crystal	symmetry	system	theory	result
Mg2AlSbN4	Pmn21	-	r²SCAN	calculated band gap 2.25 eV
AcB6	#221	-	r²SCAN	bulk modulus 179 GPa
SnBa3P3	#14	point defect O(P), 4e site, x = 0.34, y = 0.03, z = 0.08, in the growth limit that most favours the defect	r2SCAN+rVV10 with HSE06 band edges	formation energy with Fermi level at valence band top (charge +1) 1.01 eV; formation energy with Fermi level at valence band top (charge -1) 2.19 eV
Al2Pt2La	#139	-	r²SCAN	calculated band gap with spin-orbit coupling 0.00 eV
Hf3N4	C2/m	holes	HSE06+SOC	Seebeck coefficient at 300 K (doping 1e+18 per cm³) 588 μV/K; Seebeck coefficient at 300 K (doping 1e+19 per cm³) 391 μV/K; Seebeck coefficient at 300 K (doping 1e+20 per cm³) 200 μV/K; Seebeck coefficient at 300 K (doping 1e+21 per cm³) 59 μV/K
AlGa2In2P5	#119	-	GGA-PBEsol	volume 22.2 Å³ per atom
Ga3Rh2NiHf3	#189	-	r²SCAN	nearest neighbours (Ni–Ga) 2.48 Å; nearest neighbours (Rh–Ga) 2.69 Å; nearest neighbours (Hf–Rh) 2.75 Å
GaBePSe	#160	-	r²SCAN	bulk modulus 81 GPa